Computed values

rhombohedral Al4CdAs4Se (#160) by HSE06 → κL along a at 300 K (HSE06, BTE) 21.79 W m-1 K-1, κL along b at 300 K (BTE, HSE06) 21.79 W m-1 K-1, lattice thermal conductivity along the c axis at 300 K (BTE, HSE06) 5.84 W m-1 K-1, thermal-conductivity-weighted median phonon mean free path at 300 K from HSE06 BTE calculations 78.7 nm, mean lattice contribution to the thermal conductivity at 300 K with all elements monoisotopic (Boltzmann equation, HSE06) 16.62 W m-1 K-1, relative weight of the four-phonon channel in the scattering of phonons that carry heat, from HSE06-based Boltzmann transport at 300 K 14.7 %